ordered Mg$_{0.4}$Zn$_{0.6}$S(1 0 0) surface [I$\bar{4}$m2, #119], 3.9 Å thin film by HSE06 hybrid DFT -> theoretical bandgap 4.14 eV